Calculated properties

| Formula | Symmetry | Functional | F ion's valence in the Hubbard-I limit | Energy to bring an electron from the filled bands into the f shell, in the Hubbard-I limit [eV] |
|---|---|---|---|---|
| tetragonal Am$_{2}$CoAl$_{4}$Ge$_{2}$ | #139 | the Hubbard-I limit (on PBEsol, with multiplets scaled as the lanthanides' are) | 3 | 1.6 |